NbGaGe (space group Fdd2, orthorhombic), (111) face by the study of adsorption in HSE06+D4 (starting from r2SCAN's structures) -> energy of adsorption of hydrogen from D4-corrected HSE06 -0.53 eV, energy of adsorption of nitrogen from D4-corrected HSE06 -1.16 eV, E_ads(H) − E_ads(N) (HSE06+D4) 0.63 eV
Ti3MoIr2 (space group P-3m1, trigonal), (01-12) face by the study of adsorption in HSE06+D4 (starting from r2SCAN's structures) -> energy of adsorption of hydrogen from D4-corrected HSE06 -1.492 eV